Simulation summary

When the (101) surface of zirconium chromium silicide ZrCrSi (Pnma) (ZrSi termination above Zr) is calculated with r2SCAN, the γ_surf is 2.12 J/m^2.
We ran r2SCAN on the K3NS2O6·H2O(010) surface (P-1) (OH termination above O) and found that its γ_surf is 0.29 J/m^2.
When the spinel magnesium ferrite(210) surface is calculated with r2SCAN, the γ_surf is 1.39 J/m^2.
We ran r2SCAN on the (001) surface of hafnium aluminum nitride Hf3AlN (Cmcm) and found that its γ_surf is 2.11 J/m^2.
When the (11-20) surface of CaPtAs (P-6m2) (4.2 Å film) is calculated with PBEsol, the γ_surf is 1.03 J/m^2.
We ran r2SCAN+rVV10 on the (201) surface of calcium lead tin telluride CaPb2SnTe4 (P4/mmm) and found that its γ_surf is 0.47 J/m^2.
We ran WC on the (001) surface of Nb-Ni compound NbNi2 (I4/mmm) (7.8 Å film) (remark: doubtful: it includes the strain energy of another functional's geometry) and found that its γ_surf is 2.67 J/m^2.
We ran SevenNet-l3i5 (machine-learned potential) on the (110) surface of Pt-Cu compound Pt5Cu (C2/m) (8.0 Å film) and found that its γ_surf is 1.46 J/m^2.
We ran r2SCAN+rVV10 on the Cu2TeCl(110) surface (I-42d) and found that its γ_surf is 0.23 J/m^2.
When the (123) surface of silver tin selenide AgSn2Se3 (Immm) is calculated with r2SCAN+rVV10, the γ_surf is 0.45 J/m^2.
We ran r2SCAN on the (010) surface of barium arsenide BaAs2 (Pc) and found that its γ_surf is 0.53 J/m^2.
When the (10-14) surface of Th2C (R-3m) is calculated with r2SCAN, the γ_surf is 1.02 J/m^2.
When the (001) surface of gadolinium bismuth oxide Gd3BiO7 (P-1) (a half layer of Bi termination above 2 O) is calculated with r2SCAN, the γ_surf is 1.24 J/m^2.
We ran PBEsol on the (110) surface of ErPd2In (Fm-3m) (4.7 Å film) and found that its γ_surf is 0.92 J/m^2.
When the spinel mercury thioindate(100) surface is calculated with r2SCAN+rVV10, the γ_surf is 0.56 J/m^2.
When the (010) surface of WIr (Pnma) is calculated with r2SCAN, the γ_surf is 2.73 J/m^2.